Simulation summary

orthorhombic Rb$_2$ZrTe$_2$Se (Cmc2$_1$, orthorhombic) by r2SCAN+rVV10 => magnetic moment per formula unit 0.00 μB
tetragonal LiAgI$_2$ (I4$_1$/amd, tetragonal) by r2SCAN+rVV10 => magnetic moment per formula unit 0.00 μB
rhombohedral KIrSe$_2$ (R$\bar{3}$m, rhombohedral) by r2SCAN+rVV10 => magnetic moment per formula unit 0.00 μB
triclinic Rb$_3$Sc$_2$AlF$_{12}$ (P$\bar{1}$, triclinic) by r²SCAN => magnetic moment per formula unit 0.00 μB
L12 Fe$_3$Pt (Pm$\bar{3}$m, cubic) by r²SCAN => magnetic moment per formula unit 9.38 μB
trigonal Nb$_3$Mo$_3$CN$_5$ (P3m1, trigonal) by GGA-PBE => magnetic moment per formula unit 0.37 μB
trigonal Hf$_3$VS$_8$ (P$\bar{3}$m1, trigonal) by DFT-LDA (remark: another spin order may be lower) => magnetic moment per formula unit 1.00 μB
cubic PuZn$_2$ (Fd$\bar{3}$m, cubic) by HSE (remark: other calculations of this phase find no net moment) => magnetic moment per formula unit 5.57 μB
tetragonal CsBi$_2$O$_5$F (I4$_1$md, tetragonal) by r²SCAN => magnetic moment per formula unit 0.00 μB
tetragonal LiGeBO$_4$ (I$\bar{4}$, tetragonal) by GGA-PBEsol => magnetic moment per formula unit 0.00 μB
tetragonal Cs$_2$CdCrBr$_6$ (I4/mmm, tetragonal) by r2SCAN+U+rVV10 => magnetic moment per formula unit 4.0 μB
monoclinic NaCoF$_4$ (P2$_1$/c, monoclinic) by r2SCAN+U => magnetic moment per formula unit 0.00 μB
Cr2AlNbSe6 (No. 146) by DFT-LDA (remark: another spin order may be lower) => magnetic moment per formula unit 4.19 μB
LaBiGeO5 (Cc) by r²SCAN => magnetic moment per formula unit 0.00 μB
tetragonal RbNa$_2$AsO$_4$ (I$\bar{4}$2m, tetragonal) by r²SCAN => magnetic moment per formula unit 0.00 μB
tetragonal CaNiSi$_3$ (I4mm, tetragonal) by r²SCAN => magnetic moment per formula unit 0.00 μB